- Fm-3m Pd(111) on P-3m1 Ba5Nb4O15(0001): r2SCAN+rVV10 with HSE06 band edges (remark: this method failed a lab check: a barrier's change between two metals on one substrate) φBn 1.14 eV, φBp 2.96 eV
- hexagonal WN(0001) contact to ferroelectric orthorhombic ZrO2(210): r2SCAN+rVV10 with HSE06 band edges (remark: this method failed a lab check: a barrier's change between two metals on one substrate) φBn 1.71 eV, φBp 3.79 eV
- orthorhombic PtGe(001) contact to rhombohedral KLaO2(10-14): r2SCAN+rVV10 with HSE06 band edges (remark: this method failed a lab check: a barrier's change between two metals on one substrate) φBn 2.33 eV, φBp 2.80 eV
- monolayer SnO on Fe(110): r2SCAN+rVV10 with HSE06 band edges (remark: this method failed a lab check: a barrier's change between two contacts, against spectra) φBn 1.63 eV, φBp 2.36 eV